First-principles data

According to r2SCAN meta-GGA, K3IrO4 (No. 139) has an E_above_hull of 0.0 meV/atom, a crystal binding energy relative to isolated atoms of 4.02 eV per atom, a mass per unit volume of 4.42 g/cm3, a SOC-corrected formation energy of -1.393 eV per atom and an E_coh (SOC) of 3.93 eV per atom.
At the r2SCAN meta-GGA level, La3WO6(BO3) (No. 173) shows an E_above_hull of 0.0 meV/atom, a crystal binding energy relative to isolated atoms of 7.00 eV per atom, a mass per unit volume of 6.60 g/cm3 and a SOC-corrected formation energy of -3.312 eV per atom.
At the r2SCAN meta-GGA level, Pt8Al2Sb (No. 12) shows a C44 of 83.3 GPa, a C55 of 38.5 GPa, a C66 of 69.3 GPa, a C15 of -12.4 GPa, a C25 of -3.6 GPa and a C35 of -6.2 GPa.
At the r2SCAN meta-GGA level, SrSn4Se5 (Immm) (-2% uniaxial strain along [010]) (remark: without LO-TO splitting) shows a highest Γ-point phonon frequency of 202 cm⁻¹.
At the r2SCAN meta-GGA level, MoRuP (No. 62) shows a C11 of 369 GPa, a C12 of 229 GPa, a C13 of 190 GPa, a C22 of 411 GPa, a C23 of 193 GPa and a C33 of 503 GPa.
According to r2SCAN meta-GGA, β-PtO2 has a Frohlich constant for electrons of 0.132, an Eb (electron polaron) of 8.9 meV and an averaged LO-phonon energy ELO of 68 meV.
At the r2SCAN with HSE06 band edges level, a beryllium antisite on the silicon site in Cu2BeSiSe4 (No. 121) (remark: further charges may be stable) shows a number of singly occupied orbitals in the 0 charge state of 0.00, a number of singly occupied orbitals in the -1 charge state of 1 and a number of singly occupied orbitals in the -2 charge state of 0.00.
According to r2SCAN+U, LaFe2SnO6 (No. 1) has a C11 of 274 GPa, a C12 of 136 GPa, a C13 of 95.6 GPa, a C22 of 248 GPa, a C23 of 89.8 GPa and a C33 of 181 GPa.
According to r2SCAN+U, rhodochrosite (MnCO3) (R-3c) has an electron effective mass for density of states calculations of 1.8 mₑ, an effective density of states at the conduction band edge at room temperature of 5.9e+19 per cm³, a CB1–CB2 separation within the CBM spin channel of 0.21 eV, an effective mass of holes of 3.8 mₑ, a m*_DOS,h of 8.3 mₑ and an effective density of states in the valence band at room temperature of 6e+20 per cm³.
According to r2SCAN meta-GGA, Ra6NpO8 (Fm-3m) has a magnetization of 0.094 T and a spin polarization at the Fermi level of 23 %.
According to r2SCAN meta-GGA, ordered Sn0.5Si0.125Ge0.375 (No. 156) has a lowest optical phonon frequency at Γ (imaginary shown as negative) of 39.32 cm⁻¹.
At the r2SCAN meta-GGA level, Ni2PdGa2 (P4/mbm) shows an unsigned quadrupole coupling constant (QCC) of Pd of 56.3 MHz, a highest Pd NQR frequency of 16.9 MHz, a zz component of the Ga electric-field-gradient tensor in its principal axis system of -3.56 ×10²¹ V/m², an EFG asymmetry parameter η at the Ga site of 0.94, an unsigned quadrupole coupling constant (QCC) of Ga of 14.7 MHz and a highest Ga NQR frequency of 8.38 MHz.
According to r2SCAN meta-GGA, Y2SiO4S (Pbcm) has a frequency ω of the strongest infrared-active mode of 957 cm⁻¹, a highest infrared intensity among the vibrational modes of 922 km/mol, a sum of infrared (IR) band intensities of 6328 km/mol and a wavenumber of the highest-lying longitudinal polar phonon of 1017 cm⁻¹.
At the r2SCAN+rVV10 level, rhombohedral MgCN2 (01-12) with a monoclinic LaNbO4 (110) overlayer shows an interfacial work of separation of 0.608 J/m^2, a shortest interatomic distance across the interface of 2.03 angstrom and an interface dipole potential of -0.498 eV.
At the r2SCAN meta-GGA level, BaPd2Ag3 (No. 191) shows a ħω_p of 4.87 eV, a √⟨v_F²⟩ of 8.07 ×10⁵ m/s, a resistivity–mean free path product (ρλ) of 17.2 ×10⁻¹⁶ Ω m², a lowest plasma frequency ωp of 4.65 eV, a highest plasma frequency ωp in any direction of 5.29 eV and a ρλ product along the best axis of 15.4 ×10⁻¹⁶ Ω m².
According to r2SCAN meta-GGA, YZr2Ag (No. 99) has an interband contribution to ε2 at 0.5 eV of 61, an interband contribution to ε2 at 0.75 eV of 45, an interband contribution to ε2 at 1 eV of 45, an interband contribution to ε2 at 1.25 eV of 39, an interband contribution to ε2 at 1.5 eV of 33 and an interband contribution to ε2 at 2 eV of 19.
At the r2SCAN+rVV10 level, GaSCl (No. 31) shows a formation energy of -1.10 eV per atom.
At the HSE06 + SOC level, CdTe/Zn0.125Cd0.875Te on CdTe(110) shows a conduction band step from CdTe to Zn0.125Cd0.875Te of -0.002 eV, a valence band step from Zn0.125Cd0.875Te to CdTe of -0.020 eV, a computed energy gap of CdTe of 1.266 eV and a computed energy gap of Zn0.125Cd0.875Te of 1.245 eV.
According to r2SCAN+rVV10, Y4GePTe2 (No. 10) has a zz component of the Ge electric-field-gradient tensor in its principal axis system of 0.86 ×10²¹ V/m², an EFG asymmetry parameter η at the Ge site of 0.52, an unsigned quadrupole coupling constant (QCC) of Ge of 4.07 MHz, a highest Ge NQR frequency of 0.664 MHz, a zz component of the P electric-field-gradient tensor in its principal axis system of -0.49 ×10²¹ V/m² and an EFG asymmetry parameter η at the P site of 0.67.
According to r2SCAN+rVV10 shifted to the HSE06 gap, Ca3BiSb (No. 59) has a computed onset–gap separation (E_onset − E_gap) of 0.75 eV, a direct absorption edge (α = 10 μm⁻¹) of 1.94 eV, an α at 589 nm (direct transitions only) of 19 per μm and an ideal solar cell efficiency for a 0.5 μm thick absorber with direct absorption only of 15.8 %.
At the HSE06 hybrid DFT level, half-Heusler ZrNiGe shows a computed energy band gap of 0.82 eV.
At the r2SCAN meta-GGA level, Nb2WSi6 (No. 21) shows a bare conduction-electron plasma energy Ep of 2.82 eV, a minimum unscreened ħω_p over polarizations of 2.24 eV, a lowest plasmon energy of 21.05 eV, a solar absorptance at zero transmittance of 51 %, a T_lum (film thickness 10 nm) of 16 % and a hyperbolic bandwidth of 0.00 eV.
According to r2SCAN+rVV10, Sn2As2Te5 (No. 164) (remark: doubtful) has a lowest optical phonon frequency at Γ (imaginary shown as negative) of -39.79 cm⁻¹.
According to r2SCAN + SOC, holes in delafossite CuTaN2 (R-3m) (remark: The undoped crystal's own electrons and holes change the coefficient by 10 μV/K or more up to 10¹⁸ per cm³ at 600 K and up to 10¹⁹ at 900 K, and the second set's often at heavier doping and lower temperature too. Those values hang on the gap, and on giving electrons and holes the same relaxation time. r2SCAN usually makes a gap too narrow. HSE06 gives these bands a gap of 1.45 eV) has a thermopower S with 1e+18 carriers/cm³ at 900 K of 38 μV/K, a thermopower S with 1e+19 carriers/cm³ at 900 K of 418 μV/K, a thermopower S with 1e+20 carriers/cm³ at 900 K of 307 μV/K and a thermopower S with 1e+21 carriers/cm³ at 900 K of 185 μV/K.